Q: What does r2SCAN give for Ba5SrAu3 (P2/m)?
A: The Fermi-level density of states is 0.76 per eV per atom.

Q: What does r2SCAN give for WRu7 (P-6m2)?
A: The a-axis CTE at 300 K is 4.9 ppm/°C, the αb (300 K) is 4.9 ppm/°C and the c-axis CTE at 300 K is 8.4 ppm/°C.

Task: estimate the GAM result for a KGeNO(100) slab (Pca2_1) (film 5.7 angstroms in thickness).
Answer: surface ionization energy 3.93 eV

Task: estimate the r2SCAN result for V3Sb2 (C2/m).
Answer: Curie point temperature 651 K, MFA critical temperature Tc 1350 K, Curie-Weiss temperature θCW -1630 K and spin wave (SW) bandwidth WSW 698 meV

Q: What does r²SCAN+rVV10 give for Rb2MgNp2Se6 (C2/m)?
A: The mean atomic volume is 32.0 Å³/atom.

Task: estimate the HSE06 + spin-orbit coupling result for Sr2GeN2 (Cmce).
Answer: equilibrium electron-hole pair density of the undoped crystal at 300 K 2e+19 per cm³, equilibrium electron-hole pair density of the undoped crystal at 600 K 4.8e+19 per cm³ and equilibrium electron-hole pair density of the undoped crystal at 900 K 8e+19 per cm³

Task: estimate the r2SCAN result for a BaB4O7(100) slab (Pnma) (2 O termination above 2 B, from the bulk band edges).
Answer: surface ionization energy 6.53 eV

Task: estimate the r2SCAN result for Pb2Zn3(PO4)2(TeO3)2 (P21/c).
Answer: Pb 6s orbital occupancy per atom 1.9, band center ε_6s − E_VBM of occupied Pb states -5.17 eV, Pb 6p orbital occupancy per atom 0.8, band center ε_6p − E_VBM of occupied Pb states -3.51 eV, Zn 3d orbital occupancy per atom 9.9 and band center ε_3d − E_VBM of occupied Zn states -4.36 eV